Calculated properties

Sc3MgC (scandium magnesium carbide) (Pm-3m) by LDA -> volume of the conventional unit cell (5 atoms) 92.35 Å³
Mg2Ga2S5 (magnesium gallium sulfide) (P-3m1) by rVV10 -> volume of the conventional unit cell (Z = 1) 185.5 Å³, volume per atom 20.62 Å³
NaLi2PBr6 (R-3) by PBEsol -> volume of the conventional unit cell (hexagonal axes, Z = 3) 773.3 Å³
Y3AlN (Pm-3m) by MACE-MPA-0 (machine-learned potential) -> volume of the conventional unit cell 109.6 Å³, number of formula units Z 1, volume per atom 21.92 Å³
CASN (Cc) by r2SCAN -> volume of the conventional unit cell (24 atoms) 280.6 Å³
Pd3Cu7 (C2/m) by MACE-MPA-0 (machine-learned potential) -> volume of the conventional unit cell (Z = 2) 262.1 Å³
intermetallic Zr3MnGa3 (C2/m) by r2SCAN -> volume of the conventional unit cell 519.4 Å³, number of atoms in the cell 28
La2Au4Zn2AlGa (C222) by HSEsol -> volume of the conventional unit cell 411.3 Å³, number of formula units Z 2